First-principles data

When LiFeF4 (space group C2) is calculated with r²SCAN+U, the largest altermagnetic band splitting is 0.19 eV, the avg. altermagnetic splitting ΔE<sub>avg</sub> is 0.036 eV and the E(lowest non-altermagnetic order) − E(lowest altermagnetic order) is 6.5 meV per magnetic atom.